{"formula": "Lu2Co7", "sg": "R-3m", "xc": "r2SCAN", "magnetic polarization J [T]": 0.99}
{"formula": "cubic Ga8As7P", "sg": "F-43m", "case": "conduction-band electrons", "xc": "HSE06+SOC", "peak relaxation-time-normalized power factor at 300 K [×10¹⁰ W/(m K² s)]": 10, "peak relaxation-time-normalized power factor at 600 K [×10¹⁰ W/(m K² s)]": 40, "peak relaxation-time-normalized power factor at 900 K [×10¹⁰ W/(m K² s)]": 85}
{"formula": "AgRhS2", "sg": "R-3m", "xc": "HSE06", "total magnetic moment per atom [Bohr magnetons per atom]": 0.00}
{"formula": "tetragonal BaCa2NP", "sg": "P4/mmm", "xc": "r2SCAN", "remark": "doubtful", "unit-cell parameter c [Å]": 5.338, "average distance from the Ba site to its 2 nearest neighbors [Å]": 2.669}